Calculated properties

tetragonal Co1 Ge1 Li1 in No. 129 by r2SCAN => E_above_hull 0.0 meV/atom, cohesive energy Ec 3.62 eV per atom, density of states at the Fermi level 0.28 per eV per atom, γ_bare 1.95 mJ/(mol K²), D_calc 5.25 g cm⁻³
CaAu4Al2 in I4/mmm by r2SCAN => E_above_hull 29 meV/atom, cohesive energy Ec 3.87 eV per atom, density of states at the Fermi level 0.28 per eV per atom, γ_bare 4.62 mJ/(mol K²), D_calc 11.47 g cm⁻³, ΔEf with SOC -0.609 eV per atom